## tetragonal Mn4NiIrAs (#123)
r2SCAN results
largest atomic magnetic moment: 3.78 μ_B
magnetisation μ_0M: 0.00 T
abs(P(E_F)): 0.00 %
FM stabilisation energy against the most favourable competing order: -74 meV per magnetic atom

## tetragonal HfTiAl2 (#123), +3% shear deformation between [001] and [110]
HSE06 results
lowest optical phonon frequency at Γ (imaginary shown as negative): 214.0 cm-1

## orthorhombic Ge2ON2(100)/orthorhombic Zn2SnO4(011) [spinel (111)] interface
r2SCAN+rVV10 results
work of separation W_sep: 2.89 J m-2
shortest distance across the interface: 1.80 angstrom
interface dipole (ID): 2.98 eV

## TiAlNb2C4 (P-1), neutral Al-on-Nb antisite, 32-atom cell
HSE06 results
near-Fermi-level density of states (DOS, window half-width ≈ 0.4 eV): 0.143 states/eV per atom

## tetragonal Li2RaSiSe4 (#121)
PET-MAD-S 1.6 (machine-learned potential) results
average volume per atom: 26.7 Å³ per atom

## Ca2AlTiO6 (P21/c)
r2SCAN results
average Ca Bader charge: 1.62 e
average Al Bader charge: 2.60 e
average Ti Bader charge: 2.34 e
average O Bader charge: -1.36 e

## orthorhombic Mg3Pd4Ga4 (#71)
r2SCAN results
remark: metallic, and in good metals electrons carry most of the heat
Pugh's ratio B/G: 4.58
compressional wave velocity: 4.23 km/s
transverse acoustic velocity: 1.74 km/s
mean acoustic wave velocity: 1.97 km/s
Debye temp.: 229 K
minimal lattice thermal conductivity (k_min): 0.66 W/(m·K)

## K2Y2NpSe6 (C2/m)
r2SCAN+rVV10 results
4p-projected electron count per Se site in the occupied bands: 4.7
barycentre of the filled part of the Se 4p band referenced to the valence band edge E_v: -1.50 eV

## PtO2F (C2221)
vdW-DF-C09 results
remark: doubtful: it relaxed to a cell whose proportions differ from the given one's by over 8%
average volume per atom: 11.7 Å³ per atom

## orthorhombic Na2LiAlAs2 (#72)
r2SCAN shifted to the HSE06 gap results
calculated optical absorption onset relative to E_g: 0.31 eV
optical absorption edge at 10 μm⁻¹ (direct transitions only): 2.89 eV
absorption coefficient at 589 nm from direct transitions: 0.00 per μm
η_max of an ideal 0.5 μm thick solar cell (direct transitions only): 13.1 %

## orthorhombic Hf2SnSiO8 (#35), in the unit cell of Hf2SnTiO8
revPBE0 results
calculated band-gap energy: 4.93 eV

## orthorhombic NaNd4N2I7 (#33)
r2SCAN+rVV10 results
E_form: -1.72 eV/atom

## YSc2Ga6 (P6/mmm)
r2SCAN results
reflectance (λ = 450 nm): 58 %
reflectance (λ = 550 nm): 56 %
reflectance (λ = 633 nm): 51 %
reflectance (λ = 650 nm): 51 %

## Ba2GaTe4 (P21/m), Bi substituting for Te (site 2 of 3), 1 in 16
OFR2 results
remark: doubtful: it includes the strain energy of another functional's geometry
substitution energy E_sub: 2.18 eV

## monoclinic Ba4CaCu2V4F28 (#5)
r2SCAN+U shifted to the HSE06 gap results
refractive index at 43° from [001] at a wavelength of 589 nm: 1.55
n_b(589 nm): 1.66
RI at 589 nm (vibration direction 41° from a): 1.68

## tetragonal Be2SnGeP4 (#82), manganese at the germanium position
r2SCAN, against HSE06's band edges results
E_C − E_D: 1.47 eV
acceptor level position above E_v: 0.55 eV
depth of the deepest CTL from the closest band edge: 0.55 eV